With DFT (r2SCAN), we obtain for BaSrSn2 (Pmc21) (remark: metallic, and in good metals electrons carry most of the heat) a Pugh ratio (K/G) of 1.58, a longitudinal acoustic velocity of 3.46 km/s, a sound velocity vT (shear mode) of 2.03 km/s, an average sound velocity of 2.25 km/s, a Debye temperature TD of 201 K and an amorphous limit of the lattice thermal conductivity of 0.38 W m⁻¹ K⁻¹. With DFT (r2SCAN), we obtain for Zr6CuAs2 (P-62m) (remark: metallic, and in good metals electrons carry most of the heat) a Pugh ratio (K/G) of 1.78, a longitudinal acoustic velocity of 5.59 km/s, a sound velocity vT (shear mode) of 3.17 km/s, an average sound velocity of 3.52 km/s, a Debye temperature TD of 388 K and an amorphous limit of the lattice thermal conductivity of 0.91 W m⁻¹ K⁻¹. With r²SCAN+U+rVV10, we obtain for CsNiBr3 (caesium nickel bromide) (P6_3/mmc) a Pugh ratio (K/G) of 1.91, a longitudinal acoustic velocity of 2.66 km/s, a sound velocity vT (shear mode) of 1.48 km/s, an average sound velocity of 1.65 km/s, a Debye temperature TD of 158 K and an amorphous limit of the lattice thermal conductivity of 0.32 W m⁻¹ K⁻¹. With r²SCAN+U, we obtain for V2O3F (Imma) a Pugh ratio (K/G) of 1.97, a longitudinal acoustic velocity of 7.57 km/s, a sound velocity vT (shear mode) of 4.16 km/s, an average sound velocity of 4.64 km/s, a Debye temperature TD of 631 K and an amorphous limit of the lattice thermal conductivity of 1.8 W m⁻¹ K⁻¹. Calculations on Sc4W2In3C3 (C2/c) with DFT (r2SCAN) (remark: metallic, and in good metals electrons carry most of the heat) yield a Pugh ratio (K/G) of 1.52, a longitudinal acoustic velocity of 5.52 km/s, a sound velocity vT (shear mode) of 3.27 km/s, an average sound velocity of 3.62 km/s, a Debye temperature TD of 423 K and an amorphous limit of the lattice thermal conductivity of 1.0 W m⁻¹ K⁻¹. Calculations on scheelite-type yttrium vanadate with DFT (r2SCAN) yield a Pugh ratio (K/G) of 2.41, a longitudinal acoustic velocity of 7.10 km/s, a sound velocity vT (shear mode) of 3.67 km/s, an average sound velocity of 4.11 km/s, a Debye temperature TD of 537 K and an amorphous limit of the lattice thermal conductivity of 1.6 W m⁻¹ K⁻¹. With DFT (r2SCAN), we obtain for Ru2TiAl (P4/mmm) (remark: metallic, and in good metals electrons carry most of the heat) a Pugh ratio (K/G) of 2.17, a longitudinal acoustic velocity of 6.62 km/s, a sound velocity vT (shear mode) of 3.54 km/s, an average sound velocity of 3.95 km/s, a Debye temperature TD of 490 K and an amorphous limit of the lattice thermal conductivity of 1.3 W m⁻¹ K⁻¹. Calculations on NiMnN2 (I-42d) with DFT (r2SCAN) (remark: metallic, and in good metals electrons carry most of the heat) yield a Pugh ratio (K/G) of 3.84, a longitudinal acoustic velocity of 6.47 km/s, a sound velocity vT (shear mode) of 2.84 km/s, an average sound velocity of 3.21 km/s, a Debye temperature TD of 440 K and an amorphous limit of the lattice thermal conductivity of 1.4 W m⁻¹ K⁻¹. With DFT (r2SCAN), we obtain for MnAsSe (P2_1/c) (remark: metallic, and in good metals electrons carry most of the heat) a Pugh ratio (K/G) of 2.39, a longitudinal acoustic velocity of 4.39 km/s, a sound velocity vT (shear mode) of 2.27 km/s, an average sound velocity of 2.55 km/s, a Debye temperature TD of 275 K and an amorphous limit of the lattice thermal conductivity of 0.65 W m⁻¹ K⁻¹. Calculations on HfTa5Mo4 (P4/mmm) with DFT (r2SCAN) (remark: metallic, and in good metals electrons carry most of the heat) yield a Pugh ratio (K/G) of 3.25, a longitudinal acoustic velocity of 4.56 km/s, a sound velocity vT (shear mode) of 2.13 km/s, an average sound velocity of 2.40 km/s, a Debye temperature TD of 276 K and an amorphous limit of the lattice thermal conductivity of 0.73 W m⁻¹ K⁻¹. With DFT (r2SCAN), we obtain for MgHgS2 (Cm) a Pugh ratio (K/G) of 3.42, a longitudinal acoustic velocity of 4.06 km/s, a sound velocity vT (shear mode) of 1.86 km/s, an average sound velocity of 2.10 km/s, a Debye temperature TD of 216 K and an amorphous limit of the lattice thermal conductivity of 0.52 W m⁻¹ K⁻¹. Calculations on SrIn(BF4)F2 (P1) with r²SCAN+rVV10 yield a Pugh ratio (K/G) of 2.66, a longitudinal acoustic velocity of 2.67 km/s, a sound velocity vT (shear mode) of 1.34 km/s, an average sound velocity of 1.50 km/s, a Debye temperature TD of 174 K and an amorphous limit of the lattice thermal conductivity of 0.45 W m⁻¹ K⁻¹.